{"formula": "MnPd2Co3", "sg": "C2/m, #12", "xc": "DFT (r2SCAN)", "electron spin polarization in an energy window around EF [%]": -60.34, "maximum local spin moment [μ_B]": 3.864}
{"formula": "ErFe2Si2", "sg": "I4/mmm, #139", "case": "-1% (001) biaxial strain", "xc": "DFT (PBEsol)", "electron spin polarization in an energy window around EF [%]": -77.08, "maximum local spin moment [μ_B]": 2.633, "direction-averaged in-plane stress σip (positive for tension) [GPa]": -1.740}
{"formula": "MnIrPtAl", "sg": "F-43m, #216", "xc": "DFT (r2SCAN)", "remark": "doubtful", "electron spin polarization in an energy window around EF [%]": 27.66}
{"formula": "Sr2Mn3As2O2", "sg": "I4/mmm", "case": "(100) surface, 3.9 Å film", "xc": "vdW-DF", "electron spin polarization in an energy window around EF [%]": -53.57, "maximum local spin moment [μ_B]": 4.024}
{"formula": "(111)-oriented Y2FeGa6 surface", "sg": "Fm-3m, #225", "case": "4.9 Å thick", "xc": "DFT (PBEsol)", "remark": "doubtful", "electron spin polarization in an energy window around EF [%]": 9.53}
{"formula": "Ni5Cu7", "sg": "Pmm2, #25", "case": "neutral vacancy on the Ni sublattice (site 4 of 5), periodic cell with 48 atoms", "xc": "vdW-DF2", "remark": "doubtful: the result may owe much to the strain of another method's geometry", "electron spin polarization in an energy window around EF [%]": -9.91, "total magnetic moment per cell [μ_B]": 2.277, "maximum local spin moment [μ_B]": 0.247}
{"formula": "Mg7NiO8", "sg": "P4/mmm, #123", "xc": "DFT (PBEsol)", "remark": "doubtful: two programs disagree under PBEsol", "electron spin polarization in an energy window around EF [%]": -12.58}
{"formula": "(0001)-oriented D019 Ni3In surface", "case": "6.2 Å thick", "xc": "hybrid DFT (HSE06)", "remark": "doubtful", "electron spin polarization in an energy window around EF [%]": -8.06}